formula	symmetry	functional	result
Cs3Cu2NpBr9	C2/m	r2SCAN+rVV10	cell volume V (Z = 2) 957.9 Å³; volume per atom 31.93 Å³
TiSn3O8	Pc	r2SCAN	cell volume V (Z = 2) 281.3 Å³
Ti6Sb2O	P-3m1	PBEsol	cell volume V 139.2 Å³; number of atoms in the cell 9
C30H32N6O2	P-1	r2SCAN+rVV10	cell volume V 618.1 Å³; number of formula units Z 1